Computed values

Cu₂Pt₃W in P4/mmm, no. 123 | r2SCAN meta-GGA (remark: metallic, and in good metals electrons carry most of the heat) | κe at 300 K (Wiedemann–Franz, PBEsol): 63 W m⁻¹ K⁻¹ | B/G: 2.47 | vl: 4.54 km s⁻¹ | shear-wave speed cs: 2.33 km s⁻¹ | average speed of sound: 2.61 km s⁻¹ | characteristic Debye temperature Θ: 321 K | minimum lattice thermal conductivity κ_min: 0.88 W m⁻¹ K⁻¹
CrB-type CoTh | r2SCAN meta-GGA (remark: metallic, and in good metals electrons carry most of the heat) | electron thermal conductivity ke at 300 K (WF law): 41 W m⁻¹ K⁻¹ | B/G: 4.63 | vl: 3.37 km s⁻¹ | shear-wave speed cs: 1.38 km s⁻¹ | average speed of sound: 1.56 km s⁻¹ | characteristic Debye temperature Θ: 170 K | minimum lattice thermal conductivity κ_min: 0.46 W m⁻¹ K⁻¹
TaY₄N₅ in I4, no. 79 | r2SCAN meta-GGA (remark: metallic, and in good metals electrons carry most of the heat) | electron thermal conductivity ke at 300 K (WF law): 27 W m⁻¹ K⁻¹ | B/G: 1.29 | vl: 6.80 km s⁻¹ | shear-wave speed cs: 4.20 km s⁻¹ | average speed of sound: 4.63 km s⁻¹ | characteristic Debye temperature Θ: 576 K | minimum lattice thermal conductivity κ_min: 1.5 W m⁻¹ K⁻¹
V₄C₃ in R3̄m, no. 166 | r2SCAN meta-GGA (remark: metallic, and in good metals electrons carry most of the heat) | electron thermal conductivity ke at 300 K (WF law): 22 W m⁻¹ K⁻¹ | B/G: 1.65 | vl: 9.18 km s⁻¹ | shear-wave speed cs: 5.31 km s⁻¹ | average speed of sound: 5.90 km s⁻¹ | characteristic Debye temperature Θ: 823 K | minimum lattice thermal conductivity κ_min: 2.4 W m⁻¹ K⁻¹
Al₃Ir₂Rh in P4/mmm, no. 123 | r2SCAN meta-GGA (remark: metallic, and in good metals electrons carry most of the heat) | electron thermal conductivity ke at 300 K (WF law): 140 W m⁻¹ K⁻¹ | B/G: 1.89 | vl: 5.89 km s⁻¹ | shear-wave speed cs: 3.28 km s⁻¹ | average speed of sound: 3.65 km s⁻¹ | characteristic Debye temperature Θ: 458 K | minimum lattice thermal conductivity κ_min: 1.2 W m⁻¹ K⁻¹
Zr₂MgN in R3m, no. 160 | r2SCAN meta-GGA (remark: metallic, and in good metals electrons carry most of the heat) | electron thermal conductivity ke at 300 K (WF law): 23 W m⁻¹ K⁻¹ | B/G: 1.69 | vl: 6.07 km s⁻¹ | shear-wave speed cs: 3.49 km s⁻¹ | average speed of sound: 3.88 km s⁻¹ | characteristic Debye temperature Θ: 439 K | minimum lattice thermal conductivity κ_min: 1.1 W m⁻¹ K⁻¹
RhMgLaGe₂ in I4̄m2, no. 119 | r2SCAN meta-GGA (remark: metallic, and in good metals electrons carry most of the heat) | electron thermal conductivity ke at 300 K (WF law): 27 W m⁻¹ K⁻¹ | B/G: 1.76 | vl: 5.03 km s⁻¹ | shear-wave speed cs: 2.86 km s⁻¹ | average speed of sound: 3.18 km s⁻¹ | characteristic Debye temperature Θ: 350 K | minimum lattice thermal conductivity κ_min: 0.82 W m⁻¹ K⁻¹
V3B2 in P4/mbm | r2SCAN meta-GGA (remark: metallic, and in good metals electrons carry most of the heat) | electron thermal conductivity ke at 300 K (WF law): 75 W m⁻¹ K⁻¹ | B/G: 1.26 | vl: 9.68 km s⁻¹ | shear-wave speed cs: 6.01 km s⁻¹ | average speed of sound: 6.63 km s⁻¹ | characteristic Debye temperature Θ: 923 K | minimum lattice thermal conductivity κ_min: 2.6 W m⁻¹ K⁻¹
In₈Mg₃Ba₃ in Immm, no. 71 | r2SCAN meta-GGA (remark: metallic, and in good metals electrons carry most of the heat) | electron thermal conductivity ke at 300 K (WF law): 19 W m⁻¹ K⁻¹ | B/G: 1.46 | vl: 3.59 km s⁻¹ | shear-wave speed cs: 2.15 km s⁻¹ | average speed of sound: 2.38 km s⁻¹ | characteristic Debye temperature Θ: 230 K | minimum lattice thermal conductivity κ_min: 0.46 W m⁻¹ K⁻¹
Ga₃CuY₂ in P3m1, no. 156 | r2SCAN meta-GGA (remark: metallic, and in good metals electrons carry most of the heat) | electron thermal conductivity ke at 300 K (WF law): 23 W m⁻¹ K⁻¹ | B/G: 1.43 | vl: 5.04 km s⁻¹ | shear-wave speed cs: 3.04 km s⁻¹ | average speed of sound: 3.36 km s⁻¹ | characteristic Debye temperature Θ: 370 K | minimum lattice thermal conductivity κ_min: 0.85 W m⁻¹ K⁻¹